Calculated properties

r2SCAN+U gives NiThF6 (space group Fm-3m) a net magnetic moment of 0.00 μB per formula unit.

r2SCAN meta-GGA gives NaPtGe3 (space group I4mm) a net magnetic moment of 0.00 μB per formula unit.

r2SCAN meta-GGA predicts that SrCa3Hf4O12 (space group R3) has a net magnetic moment of 0.00 μB per formula unit.

r2SCAN+rVV10 predicts that TlCdI3 (space group Pnma) has a net magnetic moment of 0.00 μB per formula unit.